Simulation summary

When LiSrLa3MnO8 [Amm2] is calculated with r2SCAN+U, the cell volume V (28 atoms) is 365.7 Å³. When Ti8CoIr7Rh8 [P2, no. 3] is calculated with DFT (PBEsol), the cell volume V is 336.7 Å³, the number of atoms in the cell is 24 and the volume per atom is 14.03 Å³. When KCuH2 [R-3m] is calculated with r2SCAN meta-GGA, the unit cell volume (hexagonal axes, Z = 3) is 244.2 Å³. When Ag4ZrO5 [C2/m, no. 12] is calculated with r2SCAN meta-GGA, the cell volume (40 atoms) is 618.4 Å³. We ran DFT (PBEsol) on CaNi4S8 [R-3m, no. 166] and found that its cell volume V (hexagonal axes) is 747.0 Å³ and its number of formula units Z is 3. When Nb2AsP [Pc, no. 7] is calculated with DFT (PBE), the cell volume V is 134.7 Å³ and the number of formula units Z is 2. We ran r2SCAN meta-GGA on NaCdSb [Pnma, no. 62] and found that its cell volume is 323.0 Å³, its number of formula units Z is 4 and its volume per atom is 26.92 Å³. When Rh3Te2 [Cmcm, no. 63] is calculated with r2SCAN meta-GGA, the volume of the conventional unit cell is 360.4 Å³ and the number of formula units Z is 4. We ran DFT-LDA on Mg4Sc4ZnNi [Cmmm, no. 65] and found that its conventional cell volume (Z = 2) is 387.0 Å³. We ran r2SCAN+D3(BJ) on LiYSSe [R3m, no. 160] and found that its cell volume (hexagonal axes, Z = 3) is 255.1 Å³. We ran DFT-LDA on FePtNi [P3m1, no. 156] and found that its unit cell volume is 36.72 Å³, its number of atoms in the cell is 3 and its volume per atom is 12.24 Å³. When HfVGe [P4/nmm, no. 129] is calculated with HSE06 hybrid DFT, the unit cell volume is 98.18 Å³, the number of atoms in the cell is 6 and the volume per atom is 16.36 Å³. When In4Sb3Bi [P-4m2] is calculated with PBE+D4, the unit cell volume (Z = 1) is 290.3 Å³. We ran HSE06 hybrid DFT on Sn4Se7S [R3m, no. 160] and found that its volume of the conventional unit cell (hexagonal axes) is 960.7 Å³ and its number of formula units Z is 3. When C15H10O2 [P-1] is calculated with rVV10, the volume of the conventional unit cell (Z = 2) is 500.7 Å³. We ran r2SCAN+rVV10 on LaDyO2Cl2 [P4mm, no. 99] and found that its cell volume V (Z = 1) is 107.4 Å³ and its volume per atom is 17.90 Å³. When C6H10O6 [C2, no. 5] is calculated with SevenNet-l3i5+D3(BJ) (machine-learned potential) (remark: doubtful: it relaxed to a cell whose proportions differ from the given one's by over 8%), the cell volume is 378.6 Å³, the number of atoms in the cell is 44 and the volume per atom is 8.604 Å³. We ran DFT (PBEsol) on Ca2FeO3 [Immm, no. 71] and found that its unit cell volume is 145.4 Å³ and its number of atoms in the cell is 12. When Co2O3 [R-3c] is calculated with r2SCAN meta-GGA, the cell volume V (hexagonal axes) is 252.6 Å³ and the number of atoms in the cell is 30. When TaNbFe2Co2Ga2 [P-4m2] is calculated with MACE-MPA-0 (machine-learned potential), the unit cell volume is 104.6 Å³ and the number of formula units Z is 1. We ran r2SCAN meta-GGA on Ca4Sn2Te7Se [Pm, no. 6] and found that its unit cell volume (14 atoms) is 451.4 Å³. When AlBN2 [P3m1, no. 156] is calculated with r2SCAN meta-GGA, the conventional cell volume is 32.99 Å³, the number of formula units Z is 1 and the volume per atom is 8.247 Å³. We ran optB88-vdW on V2B [I4/mcm, no. 140] and found that its volume of the unit cell (12 atoms) is 125.9 Å³. We ran optB88-vdW on Zn2Ge2PAs3 [C2, no. 5] and found that its unit-cell volume is 367.3 Å³, its number of atoms in the cell is 16 and its volume per atom is 22.95 Å³.